{"formula": "Ca3BN3", "sg": "P4/mmm", "case": "N on B's site", "xc": "HSE06 hybrid DFT", "remark": "further charges may be stable", "(0/1-) acceptor level above the valence band [eV]": 1.24, "(0/1-) acceptor level below the conduction band [eV]": 0.09}
{"formula": "Ba3Sc(CO3)F7", "sg": "Cmcm", "case": "O vacancy, site 8g at 0.1 0.59 0.25", "xc": "DD-RSH-CAM", "remark": "further charges may be stable", "(1-/2-) double acceptor level above the valence band [eV]": 9.47, "(1-/2-) double acceptor level below the conduction band [eV]": 0.98}
{"formula": "LuNbO₄", "sg": "P2/c, no. 13", "case": "point defect Mg_Lu", "xc": "r2SCAN with HSE06 band edges", "remark": "further charges may be stable", "(3+/0) transition level above the valence band [eV]": 0.72, "(3+/0) transition level below the conduction band [eV]": 4.25, "(0/1-) acceptor level above the valence band [eV]": 0.75, "(0/1-) acceptor level below the conduction band [eV]": 4.22}
{"formula": "HfZrO4", "sg": "P21", "case": "B on Zr's site", "xc": "DD-RSH-CAM", "(3+/2+) triple donor level above the valence band [eV]": 1.97, "(3+/2+) triple donor level below the conduction band [eV]": 4.77}
{"formula": "monoclinic ZrO2", "sg": "P21/c", "case": "Al on Zr's site next to C on O's site", "xc": "PBE0", "remark": "the host may rearrange around Al_Zr–C_O(+5); Al_Zr–C_O(+5) may not be converged", "(5+/3+) transition level above the valence band [eV]": 2.62}
{"formula": "alpha-Al₂O₃", "case": "C_O-Zr_Al associate", "xc": "PBE0", "remark": "C_O–Zr_Al(+4) may not be converged; the host may rearrange around C_O–Zr_Al(+4)", "(4+/3+) transition level above the valence band [eV]": 1.93}
{"formula": "Zn2AlO2N", "sg": "Cmc21", "case": "Si on Al's site", "xc": "r2SCAN with HSE06 band edges", "(1+/0) donor level above the valence band [eV]": 3.26, "(1+/0) donor level below the conduction band [eV]": 0.05}
{"formula": "zircon-type ZrSiO₄", "case": "point defect Al_Si", "xc": "PBE0", "(1+/0) donor level above the valence band [eV]": 0.58, "(0/1-) acceptor level above the valence band [eV]": 0.99}
{"formula": "Ba₂Bi₂O₅", "sg": "P2₁/c, no. 14", "case": "point defect N_O, site 2a at 0 0 0", "xc": "HSE06 hybrid DFT", "remark": "further charges may be stable", "(3+/1-) transition level above the valence band [eV]": 1.37, "(3+/1-) transition level below the conduction band [eV]": 1.63}
{"formula": "AlSnSbO6", "sg": "P-31c", "case": "Al on Sn's site", "xc": "HSE06 hybrid DFT", "remark": "further charges may be stable", "(0/1-) acceptor level above the valence band [eV]": 0.99, "(0/1-) acceptor level below the conduction band [eV]": 2.58}
{"formula": "CuInZrSe3", "sg": "Cmcm", "case": "Cu on Zr's site", "xc": "r2SCAN with HSE06 band edges", "remark": "further charges may be stable", "(0/1-) acceptor level above the valence band [eV]": 0.00, "(0/1-) acceptor level below the conduction band [eV]": 0.79, "(1-/2-) double acceptor level above the valence band [eV]": 0.00, "(1-/2-) double acceptor level below the conduction band [eV]": 0.78, "(2-/3-) triple acceptor level above the valence band [eV]": 0.01, "(2-/3-) triple acceptor level below the conduction band [eV]": 0.78}
{"formula": "HfSnO₄", "sg": "Cmmm, no. 65", "case": "point defect Al_Sn", "xc": "HSE06 hybrid DFT", "remark": "further charges may be stable", "(1+/0) donor level above the valence band [eV]": 0.56, "(1+/0) donor level below the conduction band [eV]": 3.56, "(0/1-) acceptor level above the valence band [eV]": 0.61, "(0/1-) acceptor level below the conduction band [eV]": 3.51}
{"formula": "ordered In₁.₅Ga₀.₅O₃", "sg": "R3̄, no. 148", "case": "point defect Mg_In", "xc": "r2SCAN with HSE06 band edges", "remark": "further charges may be stable", "(0/1-) acceptor level above the valence band [eV]": 1.05, "(0/1-) acceptor level below the conduction band [eV]": 1.95}
{"formula": "Ba₃MgSb₂O₉", "sg": "P6₃/mmc, no. 194", "case": "point defect V_O, site 6h at 0.52 0.04 0.25", "xc": "r2SCAN with HSE06 band edges", "(1-/2-) double acceptor level above the valence band [eV]": 4.13, "(1-/2-) double acceptor level below the conduction band [eV]": 0.69}
{"formula": "AgVO₃·H₂O", "sg": "Pnma, no. 62", "case": "point defect v_H", "xc": "HSE06 hybrid DFT", "remark": "further charges may be stable", "(0/1-) acceptor level above the valence band [eV]": 1.18, "(0/1-) acceptor level below the conduction band [eV]": 2.15}
{"formula": "CuAu-ordered Ga₀.₅Al₀.₅As", "case": "point defect As_Al", "xc": "r2SCAN with HSE06 band edges", "(2+/1+) double donor level above the valence band [eV]": 0.50, "(2+/1+) double donor level below the conduction band [eV]": 1.34, "(1+/0) donor level above the valence band [eV]": 0.96, "(1+/0) donor level below the conduction band [eV]": 0.89}
{"formula": "La₃CuSnSe₇", "sg": "P6₃, no. 173", "case": "point defect V_Cu", "xc": "DD-RSH-CAM", "remark": "further charges may be stable", "(1+/1-) transition level above the valence band [eV]": 0.37, "(1+/1-) transition level below the conduction band [eV]": 2.07}
{"formula": "CdTe", "case": "point defect Li_Cd", "xc": "HSE06 hybrid DFT", "(0/1-) acceptor level above the valence band [eV]": 0.07, "(0/1-) acceptor level below the conduction band [eV]": 1.50, "lab value": "CdTe (F-43m): defect level above the valence band = 0.05 eV (for Li, acceptor, substitutional on Cd site), defect level above the valence band = 57.8 meV, or 0.0578 eV (for Li, acceptor)"}
{"formula": "ordered In₀.₁₂₅Al₀.₈₇₅N", "sg": "Cm, no. 8", "case": "point defect V_N, site 4b at 0.03 0.27 0.19", "xc": "DD-RSH-CAM", "remark": "further charges may be stable", "(3+/2+) triple donor level above the valence band [eV]": 0.72, "(3+/2+) triple donor level below the conduction band [eV]": 4.56, "(2+/1+) double donor level above the valence band [eV]": 0.96, "(2+/1+) double donor level below the conduction band [eV]": 4.32, "(1+/0) donor level above the valence band [eV]": 4.32, "(1+/0) donor level below the conduction band [eV]": 0.95}
{"formula": "orthorhombic BeSiN2", "sg": "Pna21", "case": "Si on Be's site", "xc": "HSE06 hybrid DFT", "remark": "further charges may be stable", "(2+/0) transition level above the valence band [eV]": 4.68, "(2+/0) transition level below the conduction band [eV]": 1.82}
{"formula": "CaMgP₂O₇", "sg": "P1̄, no. 2", "case": "point defect Oᵢ", "xc": "r2SCAN with HSE06 band edges", "(2+/1+) double donor level above the valence band [eV]": 0.69, "(2+/1+) double donor level below the conduction band [eV]": 6.53, "(1+/0) donor level above the valence band [eV]": 0.92, "(1+/0) donor level below the conduction band [eV]": 6.30, "(0/1-) acceptor level above the valence band [eV]": 2.71, "(0/1-) acceptor level below the conduction band [eV]": 4.50}
{"formula": "Mg₂HgTe₃", "sg": "Cc, no. 9", "case": "point defect Teᵢ", "xc": "HSE06 hybrid DFT", "(2+/0) transition level above the valence band [eV]": 0.38, "(2+/0) transition level below the conduction band [eV]": 1.70}
{"formula": "ZnTe", "sg": "P63mc", "case": "In on Zn's site, site 2b at 1/3 2/3 0.75", "xc": "HSE06 hybrid DFT", "(1+/1-) transition level above the valence band [eV]": 1.83, "(1+/1-) transition level below the conduction band [eV]": 0.50}
{"formula": "SiSe2", "sg": "P21/c", "case": "interstitial Si", "xc": "r2SCAN+rVV10 with HSE06 band edges", "(1-/2-) double acceptor level above the valence band [eV]": 2.78, "(1-/2-) double acceptor level below the conduction band [eV]": 0.31}